Calculated properties

NaBrF2 in P63/mmc, hexagonal (at 16 gigapascals) was studied in DD-RSH-CAM, where its theoretical bandgap equals 4.49 eV.

GdSeF in P4/nmm, tetragonal was studied in DFT-HSE06, where its theoretical bandgap equals 1.82 eV.